Computed values

r2SCAN gives monoclinic Fe₂RhPt₆ intermetallic (space group C2/m) an electrons per atom (filled shells, Fe 3d) of 6.4, a band centre from the Fermi level (filled shells, Fe 3d) of -3.77 eV, an electrons per atom (filled shells, Rh 4d) of 8.3, a band centre from the Fermi level (filled shells, Rh 4d) of -2.75 eV, an electrons per atom (filled shells, Pt 5d) of 9.0 and a band centre from the Fermi level (filled shells, Pt 5d) of -3.59 eV.

r²SCAN+U predicts that monoclinic As2 Ca1 Fe2 O10 (space group C2/m) has an electrons per atom (filled shells, Fe 3d) of 5.6, a band centre from the valence band top (filled shells, Fe 3d) of -5.70 eV, an electrons per atom (filled shells, As 4s) of 0.5, a band centre from the valence band top (filled shells, As 4s) of -8.72 eV, an electrons per atom (filled shells, As 4p) of 1.2 and a band centre from the valence band top (filled shells, As 4p) of -4.87 eV.

r2SCAN gives cubic NbVMoRu intermetallic (space group F4̄3m) an electrons per atom (filled shells, Ru 4d) of 7.2 and a band centre from the Fermi level (filled shells, Ru 4d) of -3.38 eV.

r²SCAN+rVV10 gives Cs5AuBi2 (space group R-3m) an electrons per atom (filled shells, Cs 5p) of 6.0, a band centre from the valence band top (filled shells, Cs 5p) of -10.14 eV, an electrons per atom (filled shells, Au 5d) of 9.8, a band centre from the valence band top (filled shells, Au 5d) of -3.70 eV, an electrons per atom (filled shells, Bi 6s) of 1.8 and a band centre from the valence band top (filled shells, Bi 6s) of -9.69 eV.